## Fe2SiGe (#123)
rMS-RPBEl results
remark: doubtful
density of states within about 0.4 eV of the Fermi level: 0.296 states/eV per atom

## MgLa2IrO6, (010) thin film, approximately 8 Å thick
HSE06 hybrid DFT results
ionization energy: 5.50 eV